DFT results

According to OFR2, Hf₂AlN MAX phase has a density of states within about 0.2 eV of the Fermi level of 0.345 states/eV per atom. According to TM, Fe₂Co in P3̄m1, #164 (-2.4% isotropic strain within the (0001) plane) has a density of states within about 0.2 eV of the Fermi level of 0.572 states/eV per atom, a mean Fermi velocity of 4.525 10⁵ m/s, a spin polarisation near the Fermi level of -36.42 % and a largest spin moment on one atom of 2.497 μB. At the DFT-r2SCAN level, UHg₂ in P6/mmm, #191 shows a density of states within about 0.2 eV of the Fermi level of 0.660 states/eV per atom, a mean Fermi velocity of 3.377 10⁵ m/s, a spin polarisation near the Fermi level of 47.23 % and a largest spin moment on one atom of 2.793 μB. According to DFT-HSE06, MgTa2C in P63/mmc has a density of states within about 0.2 eV of the Fermi level of 0.222 states/eV per atom. According to DFT-PBEsol, Pt₂Au₃ in R3̄m, #166 (+1% isotropic strain within the (0001) plane) has a density of states within about 0.2 eV of the Fermi level of 0.468 states/eV per atom, an energy relative to the unstrained cell of 3.070 meV/atom and a mean in-plane stress, positive in tension of 2.705 GPa. According to DFT (LDA), Pt₃TeSSe₄ in P3m1, #156 ((0001) biaxial strain, ε∥ = +2%, ε⊥ = 0) has a density of states within about 0.2 eV of the Fermi level of 0.293 states/eV per atom. According to DFT-r2SCAN, TiGeSi in C2/m, #12 (fixed MoGeSi cell) has a density of states within about 0.2 eV of the Fermi level of 0.769 states/eV per atom and a resistivity times mean free path, ρλ (mean over directions) of 7.850 10⁻¹⁶ Ω m². According to WC, Ir2InPb in P4/mmm (on the lattice of Ir2InGa) has a density of states within about 0.2 eV of the Fermi level of 0.331 states/eV per atom. According to vdW-DF2, CaY₂Cu in P4/mmm, #123 has a density of states within about 0.2 eV of the Fermi level of 1.471 states/eV per atom and a mean Fermi velocity of 1.988 10⁵ m/s. According to DFT-PBEsol, the (11-20) surface of Mg2YPd4Al in R-3m (4.5 Å film) has a density of states within about 0.2 eV of the Fermi level of 0.586 states/eV per atom. According to TM, InCu2Bi in Pm (at 8 GPa) has a density of states within about 0.2 eV of the Fermi level of 0.330 states/eV per atom and a mean Fermi velocity of 10.48 10⁵ m/s. According to DFT-HSE06, a (110) slab of TiPt in P4/mmm, #123 (9.8 Å thick film) has a density of states within about 0.2 eV of the Fermi level of 0.857 states/eV per atom. According to LDA (VWN), TiS in P-6m2 has a density of states within about 0.2 eV of the Fermi level of 0.202 states/eV per atom and a mean Fermi velocity of 2.190 10⁵ m/s. At the DFT-PBEsol level, a (101̄0) slab of Sc₃Cu₄Si₂ in P6̄2m, #189 (11.0 Å thick film) shows a density of states within about 0.2 eV of the Fermi level of 0.629 states/eV per atom. According to DFT-PBEsol, B₃AlN₃As in Cm, #8 has a density of states within about 0.2 eV of the Fermi level of 0.052 states/eV per atom, a shear modulus (Hill average) of 153.6 GPa, a Young's modulus (Hill average) of 376.3 GPa, a Poisson's ratio (Hill average) of 0.225, a Vickers hardness (empirical estimate) of 23.19 GPa and a longitudinal speed of sound in a polycrystal of 10.16 km/s. According to r2SCAN+rVV10, RhNi₃Ag₂ in Amm2, #38 has a density of states within about 0.2 eV of the Fermi level of 1.089 states/eV per atom, a spin polarisation near the Fermi level of -74.30 % and a largest spin moment on one atom of 0.784 μB. At the HISS level, PtPd in P63/mmc (on the lattice of PtAu) shows a density of states within about 0.2 eV of the Fermi level of 1.223 states/eV per atom and a mean Fermi velocity of 4.143 10⁵ m/s. At the DFT-HSE06 level, niobium gallium carbide MAX phase in P6₃/mmc, #194 (uniaxial [0001] strain of +1%) shows a density of states within about 0.2 eV of the Fermi level of 0.331 states/eV per atom, an energy relative to the unstrained cell of 0.927 meV/atom and a uniaxial stress, positive in tension of 2.334 GPa. At the DFT-HSE06 level, TiCoAl in I4mm, #107 (uniaxial [001] strain of -1%) shows a density of states within about 0.2 eV of the Fermi level of 0.561 states/eV per atom, a mean Fermi velocity of 3.067 10⁵ m/s, an energy relative to the unstrained cell of 0.687 meV/atom and a uniaxial stress, positive in tension of -1.581 GPa. According to DFT-r2SCAN, AuMg₄ in I4/mmm, #139 has a density of states within about 0.2 eV of the Fermi level of 0.320 states/eV per atom. According to LDA (VWN), TaPtS₂Te₂ in P2/m, #10 has a density of states within about 0.2 eV of the Fermi level of 0.550 states/eV per atom. At the DFT-r2SCAN level, Ca₂MgNi₄Ga₃ in P4̄m2, #115 (fixed Ca₂MgNi₄Al₃ cell) shows a density of states within about 0.2 eV of the Fermi level of 0.578 states/eV per atom. According to DFT (LDA), TiMoGe₂Si₂ in Amm2, #38 (uniaxial [001] strain of +2%) has a density of states within about 0.2 eV of the Fermi level of 0.438 states/eV per atom, an energy relative to the unstrained cell of 5.347 meV/atom and a uniaxial stress, positive in tension of 5.993 GPa. According to DFT-r2SCAN, W₃Si₄ in I4/mmm, #139 has a density of states within about 0.2 eV of the Fermi level of 0.169 states/eV per atom. According to DFT-PBEsol, Ir₈Ni in I4/mmm, #139 (at a pressure of 5 GPa) has a density of states within about 0.2 eV of the Fermi level of 1.066 states/eV per atom. According to DFT-HSE06, HfMnRu₂ in P4/mmm, #123 (fixed NbMnRu₂ cell) has a density of states within about 0.2 eV of the Fermi level of 0.370 states/eV per atom, a spin polarisation near the Fermi level of 38.94 % and a largest spin moment on one atom of 4.068 μB. At the DFT-PBEsol level, a (110) slab of Cu₃AsSe₄ in Pmn2₁, #31 (10.1 Å thick film) shows a density of states within about 0.2 eV of the Fermi level of 0.570 states/eV per atom. According to LAK, Hf3Sn in P63/mmc has a density of states within about 0.2 eV of the Fermi level of 0.666 states/eV per atom. According to r2SCAN-L, Zr₄Pd₅In in P4/mmm, #123 has a density of states within about 0.2 eV of the Fermi level of 1.006 states/eV per atom. According to DFT-PBEsol, the (100) surface of Ni3Cu2Al5 in Cmmm (4.1 Å film) has a density of states within about 0.2 eV of the Fermi level of 0.405 states/eV per atom. At the optB88-vdW level, sudovikovite (platinum(IV) selenide) ([112̄0], [0001] shear strain component = +0.75%) shows a density of states within about 0.2 eV of the Fermi level of 0.191 states/eV per atom, a mean Fermi velocity of 3.496 10⁵ m/s, an energy relative to the unstrained cell of 0.082 meV/atom and a shear stress of 0.158 GPa. At the HSEsol level, Ti3In2Al in P4/mmm shows a density of states within about 0.2 eV of the Fermi level of 0.561 states/eV per atom.